zirconium zinc sulfide (Zr4Zn2S) (C2/m, no. 12) by r²SCAN -> minimum atomic pair distance r_min 2.482 Å
Au3InGaSb (P21/m) by r²SCAN -> minimum atomic pair distance r_min 2.625 Å